DFT results

With Boltzmann equation in the hybrid HSE06, with Ti's mass set to 91.2, we obtain for Ti3O3N2 (space group Cmcm) (temperature: 300, grain: 20, mass of: Ti, mass: 91.2) a share of the lattice thermal conductivity that is tunnelling between modes at 300 K by the Boltzmann equation in HSE06, with one element's mass changed of 5.85 %, a share of the heat-carrying phonons' scattering that is by four-phonon collisions at 300 K by the Boltzmann equation in HSE06, with one element's mass changed of 7.9 %, a free path beyond which half of the heat is carried at 300 K by the Boltzmann equation in HSE06, with one element's mass changed of 58.2 nm, a lattice thermal conductivity along a at 300 K by the Boltzmann equation in HSE06, with one element's mass changed of 10.49 W/(m K), a lattice thermal conductivity along b at 300 K by the Boltzmann equation in HSE06, with one element's mass changed of 7.67 W/(m K) and a lattice thermal conductivity along c at 300 K by the Boltzmann equation in HSE06, with one element's mass changed of 9.92 W/(m K).